Calculated properties

monoclinic CoPd2Sn6 (P21/c, no. 14) / r2SCAN / convex hull distance ΔE_hull: 114 meV atom⁻¹ / E_coh: 3.72 eV atom⁻¹ / total DOS at the Fermi energy: 0.44 per eV per atom / unenhanced Sommerfeld coefficient γ: 9.36 mJ/(mol K²) / density: 8.55 g/cm^3 / formation energy with SOC: -0.107 eV atom⁻¹
hexagonal Au3Mn3Pd2 (P-62m, no. 189) / r2SCAN / convex hull distance ΔE_hull: 60 meV atom⁻¹ / E_coh: 3.87 eV atom⁻¹ / total DOS at the Fermi energy: 0.28 per eV per atom / unenhanced Sommerfeld coefficient γ: 5.28 mJ/(mol K²) / density: 12.46 g/cm^3 / formation energy with SOC: -0.352 eV atom⁻¹
D019 WCo3 (P63/mmc) / PBEsol+DMFT / linear specific heat coefficient γ: 18.076 mJ/(mol K²)
cubic RhRuVZn (F-43m, no. 216) / PBEsol+DMFT / linear specific heat coefficient γ: 2.264 mJ/(mol K²)
tetragonal CaFPRu (P4/nmm, no. 129) / r2SCAN / convex hull distance ΔE_hull: 0.0 meV atom⁻¹ / E_coh: 5.40 eV atom⁻¹ / total DOS at the Fermi energy: 0.27 per eV per atom / unenhanced Sommerfeld coefficient γ: 2.52 mJ/(mol K²) / density: 5.02 g/cm^3
NbW4Si3C8 (P3m1) / PBEsol+DMFT / linear specific heat coefficient γ: 17.18 mJ/(mol K²)
cubic Ca3Ga3O12Sn2 (Ia-3d, no. 230) / r2SCAN / convex hull distance ΔE_hull: 16 meV atom⁻¹ / E_coh: 5.13 eV atom⁻¹ / total DOS at the Fermi energy: 0.55 per eV per atom / unenhanced Sommerfeld coefficient γ: 26.2 mJ/(mol K²) / density: 5.05 g/cm^3 / formation energy with SOC: -2.362 eV atom⁻¹
orthorhombic Si3TaTi2 (Pmmm, no. 47) / PBEsol+DMFT / linear specific heat coefficient γ: 9.636 mJ/(mol K²)